First-principles data

HSE06 run on LaTlSSe (space group R3m) finished: unit cell volume (hexagonal axes) = 372.2 Å³, number of atoms in the cell = 12
r²SCAN run on FePt₂Pd₆ (space group C2/m) finished: cell volume (18 atoms) = 265.5 Å³